r2SCAN gives a neutral V_Cd center in zinc-blende cadmium sulphide (cadmium-rich environment) a defect formation energy of 4.35 eV.
AM05 gives a neutral H interstitial in KNa2Ag3P2 [R-3m] (32-atom cell, from the pure elements) (remark: doubtful: it includes the strain energy of another functional's geometry) a defect formation energy of 0.84 eV.
PBEsol gives a neutral Sbᵢ center in In₄Ga₂As₃Sb₃ [P3m1] (relative to the pure elements, supercell of 36 atoms) a defect formation energy of 1.59 eV.
r2SCAN+rVV10 predicts that a neutral V_Al center in KAlTe₂ [I4/mcm] (aluminum-rich environment) has a defect formation energy of 3.48 eV.
r2SCAN+SOC predicts that a neutral Bᵢ center in Mg₈In [I4/mmm] (27-atom simulation cell, Mg-rich chemical potentials) (remark: doubtful: it includes the strain energy of another functional's geometry) has a defect formation energy of 1.00 eV.
PBEsol predicts that a neutral V_W center (site 3 of 3) in W₂MoN₃ [P1] (relative to the pure elements, supercell of 36 atoms) has a defect formation energy of -1.66 eV.
r2SCAN+rVV10 gives a neutral Ni_Pd center in PdNi₂InSb [P3m1] (relative to the pure elements, supercell of 30 atoms) a defect formation energy of 0.74 eV.
r2SCAN predicts that a neutral V_Si center (site 3 of 3) in La₂Ni₃ZnSi₄ [P-4m2] (relative to the pure elements, supercell of 30 atoms) has a defect formation energy of 2.58 eV.
SevenNet-0 (machine-learned potential) predicts that a neutral Ta-on-Mo antisite in TaMo2 [I4/mmm] (27-atom cell, Ta-rich) has a defect formation energy of -0.53 eV.
MACE-MPA-0 (machine-learned potential) predicts that a neutral V_Pd center in Ba₃Pd₂Ag₇ [C2/m] (relative to the pure elements, supercell of 36 atoms) has a defect formation energy of 0.68 eV.
HSE06 predicts that a neutral Al_As center (site 2 of 4) in In₅AlAs₄Sb₂ [P1] (relative to the pure elements, supercell of 24 atoms) (remark: doubtful: it includes the strain energy of another functional's geometry) has a defect formation energy of 2.73 eV.
r2SCAN predicts that a neutral P_Si center (site 1 of 2) in PdSi₃P₄ [I-42m] (relative to the pure elements, supercell of 32 atoms) has a defect formation energy of 1.57 eV.
r2SCAN predicts that a neutral Zn interstitial in Zn3Al2Te6 [R3] (33-atom cell, from the pure elements) has a defect formation energy of 1.28 eV.
HSE06 predicts that a neutral Pt_Pd center in CaPt₃PdB [P6/mmm] (relative to the pure elements, supercell of 36 atoms) (remark: doubtful: it includes the strain energy of another functional's geometry) has a defect formation energy of 0.05 eV.
WC predicts that a neutral Al_Zn center in Zn₃Al₂S₅Se [R3] (relative to the pure elements, supercell of 33 atoms) (remark: doubtful: it includes the strain energy of another functional's geometry) has a defect formation energy of 1.15 eV.
r2SCAN gives a neutral Mg_Rh center (site 4 of 4) in Mg₃LaRh₈ [Cm] (relative to the pure elements, supercell of 36 atoms) a defect formation energy of -0.25 eV.